crystal	space group	system	functional	result
Pt2B	P63/mmc	-	AM05	DOS within ~0.4 eV of E$_{F}$ 0.526 states/eV per atom
CuPd$_{5}$In$_{2}$SnSb	Pm	-	r²SCAN	DOS within ~0.4 eV of E$_{F}$ 0.402 states/eV per atom; formation energy referenced to the Pmm2 phases of Cu$_{6}$In$_{2}$SnSb and Pd$_{6}$In$_{2}$SnSb -20.55 meV atom⁻¹
fluorite-type PtAl2	Fm-3m	Cd substituting for Al, 1 in 16	AM05	DOS within ~0.4 eV of E$_{F}$ 0.383 states/eV per atom
WPt5	R32	neutral Pt vacancy (next to 10 Pt and 2 W), 24-atom cell	PBEsol	DOS within ~0.4 eV of E$_{F}$ 0.837 states/eV per atom
MgLaSn	P63/mmc	neutral La vacancy (site 1 of 2), 36-atom cell	PBEsol	DOS within ~0.4 eV of E$_{F}$ 0.598 states/eV per atom